Calculated properties

Task: estimate the r²SCAN result for KIr3O6 (No. 63).
Answer: net magnetic moment 0.00 μB/formula unit

Task: estimate the r²SCAN result for TmCuAl (P-62m) (remark: 4f moments left out).
Answer: net magnetic moment per f.u. 0.00 Bohr magnetons

Q: What does r²SCAN give for Ruddlesden-Popper K3Cu2F7?
A: The total magnetic moment is 0.00 μB per formula unit.

Task: estimate the optB86b-vdW result for TiAlO3 (R3c) (remark: another spin order may be lower).
Answer: magnetic moment per formula unit 1.00 μB

Task: estimate the r²SCAN+rVV10 result for AgTaF6 (No. 225).
Answer: magnetic moment per formula unit 0.00 μB

Q: What does HSE06 give for Ba15CdHf4Ti12O48 (No. 8)?
A: The net magnetic moment is 0.00 μB per formula unit.

Task: estimate the r²SCAN result for Y2Zn3Sn (No. 69).
Answer: magnetic moment per formula unit 0.28 μB

Task: estimate the r²SCAN result for LiReO3 (R3c).
Answer: magnetic moment 0.00 μB per formula unit